La2Zn2Al (C2/m) / r2SCAN / closest Zn–Zn contact distance: 2.54 Å / nearest-neighbour bond length d(Zn–Al): 2.59 Å / nearest-neighbour bond length d(La–Zn): 3.16 Å